DFT results

1. monoclinic Y2C3N6 (C2/m): rVV10 unit-cell volume (Z = 2) 283.7 Å³
2. tetragonal PtMn4 (I4/m): DFT (PBEsol) (remark: not the ground state; doubtful) cell volume 113.2 Å³, number of formula units Z 2
3. rhombohedral Ta3PtS4Te4 (R3m): DFT (PBEsol) cell volume (hexagonal axes) 821.4 Å³, number of formula units Z 3
4. antifluorite Mg2Pb: DFT (PBEsol) unit cell volume (Z = 4) 319.6 Å³, volume per atom 26.63 Å³
5. monoclinic FeBiTe (P21/c): HSE06 hybrid DFT unit cell volume (12 atoms) 255.9 Å³, volume per atom 21.32 Å³
6. tetragonal Cu2AlBS4 (I-4): r2SCAN meta-GGA unit cell volume (Z = 2) 258.4 Å³
7. orthorhombic LaFe2SiC (Cmcm): r2SCAN meta-GGA cell volume V 301.8 Å³, number of atoms in the cell 20
8. rhombohedral Ge4Si3C3 (R3m): DFT (PBEsol) unit-cell volume (hexagonal axes, 30 atoms) 474.3 Å³